According to r2SCAN meta-GGA, tetragonal FeNi4 in I4/m, #87 has a colour CIELAB (L*) of 85, a colour CIELAB (a*) of -1, a colour CIELAB (b*) of -1 and a colour CIELAB (C*) of 1.

At the r2SCAN meta-GGA level, Y8NSe4S3 in R-3m shows a colour CIELAB (L*) of 76, a colour CIELAB (a*) of -1, a colour CIELAB (b*) of 39 and a colour CIELAB (C*) of 39.

At the r2SCAN meta-GGA level, Eu2Ge in Pnma shows a colour CIELAB (L*) of 73, a colour CIELAB (a*) of 0.00, a colour CIELAB (b*) of 0.00 and a colour CIELAB (C*) of 0.00.

At the r2SCAN meta-GGA level, hexagonal Zr5AgSn3 in P63/mcm, #193 shows a colour CIELAB (L*) of 75, a colour CIELAB (a*) of 0.00, a colour CIELAB (b*) of 6 and a colour CIELAB (C*) of 6.

According to r2SCAN meta-GGA, rhombohedral CaNbN2 in R-3m, #166 has a colour CIELAB (L*) of 60, a colour CIELAB (a*) of -9, a colour CIELAB (b*) of -9 and a colour CIELAB (C*) of 13.

At the r2SCAN meta-GGA level, Mg3V2Al18 in Fd-3m shows a colour CIELAB (L*) of 86, a colour CIELAB (a*) of -1, a colour CIELAB (b*) of -2 and a colour CIELAB (C*) of 3.

At the r2SCAN meta-GGA level, cubic Zr3Pt in Pm-3n, #223 shows a colour CIELAB (L*) of 86, a colour CIELAB (a*) of -5, a colour CIELAB (b*) of 5 and a colour CIELAB (C*) of 7.

According to r2SCAN meta-GGA, YRh2Si in P63/mmc has a colour CIELAB (L*) of 81, a colour CIELAB (a*) of 0.00, a colour CIELAB (b*) of 4 and a colour CIELAB (C*) of 4.

At the r2SCAN meta-GGA level, ScPtAl in Pnma shows a colour CIELAB (L*) of 76, a colour CIELAB (a*) of 0.00, a colour CIELAB (b*) of 2 and a colour CIELAB (C*) of 2.

At the r2SCAN meta-GGA level, Mg3Ni2Ag in P4/mmm shows a colour CIELAB (L*) of 80, a colour CIELAB (a*) of 5, a colour CIELAB (b*) of -4 and a colour CIELAB (C*) of 6.

At the r2SCAN meta-GGA level, MgFe2B4 in Immm shows a colour CIELAB (L*) of 78, a colour CIELAB (a*) of 2, a colour CIELAB (b*) of 6 and a colour CIELAB (C*) of 6.

At the r2SCAN meta-GGA level, orthorhombic V2ReSi in Ama2, #40 shows a colour CIELAB (L*) of 81, a colour CIELAB (a*) of 1, a colour CIELAB (b*) of 0.00 and a colour CIELAB (C*) of 1.

According to r2SCAN meta-GGA, monoclinic MgAg2Zn2Ga2 in C2/m, #12 has a colour CIELAB (L*) of 89, a colour CIELAB (a*) of 2, a colour CIELAB (b*) of 0.00 and a colour CIELAB (C*) of 2.

At the r2SCAN meta-GGA level, Ba2AuGe in Cmcm shows a colour CIELAB (L*) of 65, a colour CIELAB (a*) of 4, a colour CIELAB (b*) of 2 and a colour CIELAB (C*) of 4.

At the r2SCAN meta-GGA level, tetragonal Pt9In2Bi in P4/mmm, #123 shows a colour CIELAB (L*) of 84, a colour CIELAB (a*) of 1, a colour CIELAB (b*) of 3 and a colour CIELAB (C*) of 3.

At the r2SCAN meta-GGA level, orthorhombic LaRh5Ge2 in Immm, #71 shows a colour CIELAB (L*) of 80, a colour CIELAB (a*) of 1, a colour CIELAB (b*) of 1 and a colour CIELAB (C*) of 1.

According to r2SCAN meta-GGA, Nb6AlSn in Amm2 has a colour CIELAB (L*) of 79, a colour CIELAB (a*) of 1, a colour CIELAB (b*) of 3 and a colour CIELAB (C*) of 3.

According to r2SCAN meta-GGA, orthorhombic BaIrZn2 in Cmcm, #63 has a colour CIELAB (L*) of 78, a colour CIELAB (a*) of 1, a colour CIELAB (b*) of 3 and a colour CIELAB (C*) of 4.

According to r2SCAN meta-GGA, orthorhombic VW3Mo4 in Pmmm, #47 has a colour CIELAB (L*) of 80, a colour CIELAB (a*) of 2, a colour CIELAB (b*) of 0.00 and a colour CIELAB (C*) of 2.

According to r2SCAN meta-GGA, tetragonal BaZn2GaSi in I4mm, #107 has a colour CIELAB (L*) of 75, a colour CIELAB (a*) of 1, a colour CIELAB (b*) of -5 and a colour CIELAB (C*) of 5.

According to r2SCAN meta-GGA, monoclinic Ta3Be2B4 in C2/m, #12 has a colour CIELAB (L*) of 78, a colour CIELAB (a*) of -1, a colour CIELAB (b*) of 3 and a colour CIELAB (C*) of 3.

According to r2SCAN meta-GGA, tetragonal Sc2PtIn8 in P4/mmm, #123 has a colour CIELAB (L*) of 83, a colour CIELAB (a*) of 0.00, a colour CIELAB (b*) of 2 and a colour CIELAB (C*) of 2.

According to r2SCAN meta-GGA, Re6CoPd in P-6m2 has a colour CIELAB (L*) of 80, a colour CIELAB (a*) of -1, a colour CIELAB (b*) of -4 and a colour CIELAB (C*) of 4.

At the r2SCAN meta-GGA level, rhombohedral Mg2Pt3In2 in R-3m, #166 shows a colour CIELAB (L*) of 82, a colour CIELAB (a*) of 0.00, a colour CIELAB (b*) of 9 and a colour CIELAB (C*) of 9.